DFT results

When Cu4OI2 (Ccce) is calculated with r2SCAN+rVV10, the unit cell volume (Z = 4) is 580.4 Å³ and the volume per atom is 20.73 Å³.